1. Sc2Ba3N4 in C2/c: DFT-r2SCAN formation energy -1.17 eV atom⁻¹
2. V2AmK2RbO8 in P-3m1: r2SCAN shifted to the HSE06 gap no(589 nm) 1.88, n (E ∥ c, λ = 589 nm) 1.87
3. NaPbIrH6 in F-43m, Bi substituting for Pb, 1 in 4: DFT (LDA) (remark: doubtful) net spin magnetization integrated over the cell 0.320 μB, highest spin moment of any atom 0.086 μB
4. Zn2Au2Ca3Sb4 in P-3m1, neutral Sb-on-Zn antisite defect (SbZn), 44-site supercell, all Δμ = 0 relative to the elemental phases: DFT-r2SCAN defect formation energy 1.66 eV
5. VZnAgO4 in I-4: r2SCAN with HSE06 band edges p-type doping limit above the VBM 1.60 eV, n-type doping limit below the CBM 1.39 eV
6. a-Hf0.73Al0.27O1.43N0.29: r2SCAN+rVV10 (remark: a learned potential made the glass; this method failed its lab check; its conductivities tend to be low) κ at room temperature in the Allen-Feldman model 0.841 W m-1 K-1, thermal diffusivity D at room temperature 0.329 mm²/s
7. GaMn3C2 in P63/mmc: DFT-r2SCAN number of electrons in occupied 2p states per C atom 3.4, C 2p-band center vs. EF (occupied states) -5.02 eV
8. Zn3Rb2S4 in Ibam: DFT-r2SCAN principal EFG component Vzz at the Rb site 1.67 ×10²¹ V/m², η of the EFG at Rb 0.45, Rb quadrupolar coupling constant CQ (absolute value) 5.38 MHz, max. NQR freq. (Rb) 2.78 MHz, principal EFG component Vzz at the S site 3.64 ×10²¹ V/m², η of the EFG at S 0.82
9. Ge2Sn2STe3 in P4/mmm: DFT-r2SCAN formation energy -0.10 eV atom⁻¹
10. MoSnS4 in Cm: rVV10 formation energy -0.49 eV atom⁻¹
11. Fe2TaB in Cmcm: DFT-r2SCAN shear modulus 162 GPa, Young modulus 396 GPa, Poisson ratio 0.22, density ρ 11.4 g/cm³, bulk modulus under hydrostatic loading 239 GPa, universal anisotropy factor AU 0.30
12. Mn3FeRh2 in P4/mmm: SevenNet-0 (machine-learned potential) formation energy -0.11 eV atom⁻¹
13. RhLi2Na4Sb4 in P4/mnc: r2SCAN+rVV10 formation energy -0.40 eV atom⁻¹
14. MnSbSe2I in C2/m, calculated at 300 K: r2SCAN+rVV10 median heat-carrier speed in the most thermally conductive direction 1.3 km/s, median lifetime of phonons carrying heat along the best-conducting direction 5.2 ps
15. Al2MgSiN4 in Pc: r2SCAN+rVV10 density ρ 3.22 g/cm³, energy above the convex hull of competing phases 27 meV atom⁻¹, cohesive energy 5.69 eV atom⁻¹
16. Ir2RuVO8 in Immm: DFT-r2SCAN average volume per atom 10.4 A^3/atom
17. TmTlLi2Cl6 in R-3: r2SCAN+rVV10 (remark: 4f levels left out) distance to the convex hull 27 meV atom⁻¹, density ρ 3.67 g/cm³, formation enthalpy with spin-orbit coupling -2.145 eV atom⁻¹
18. SrMgNiP2O8 in P-1: r2SCAN+U splitting between the top valence band and the next same-spin band 0.05 eV
19. ThGeS in I4/mmm: DFT-r2SCAN absorptive part of the interband relative permittivity at 3 eV 12, absorptive part of the interband relative permittivity at 5 eV 12
20. SrSe in P63/mmc: PET-OMAD-S (machine-learned potential) polycrystalline shear modulus in the Voigt-Reuss-Hill approximation 26.84 GPa, Young's modulus (Voigt–Reuss–Hill average) 66.79 GPa, stiffness matrix element C11 73.14 GPa, stiffness matrix element C12 29.56 GPa, stiffness matrix element C13 22.27 GPa, stiffness matrix element C33 99.03 GPa
21. Mo5V6Si in Immm: DFT-r2SCAN absorptive part of the interband relative permittivity at 0.5 eV 100, absorptive part of the interband relative permittivity at 0.75 eV 81, absorptive part of the interband relative permittivity at 1 eV 63, absorptive part of the interband relative permittivity at 1.25 eV 52, absorptive part of the interband relative permittivity at 1.5 eV 43, absorptive part of the interband relative permittivity at 2 eV 31
22. C14H12O4S in Cc: r2SCAN+rVV10 shifted to the HSE06 gap long-wavelength refractive index 1.83, ε_inf 3.37, refractive index at 589 nm 1.91, birefringence Δn at long wavelengths 0.336, 589 nm birefringence 0.394, reciprocal dispersive power 14
23. Ga2Ir2Ti in Pmmn: DFT-r2SCAN formation energy -0.69 eV atom⁻¹
24. GaLaRb2O4 in I-4: DFT-r2SCAN splitting of the top two valence bands 0.00 eV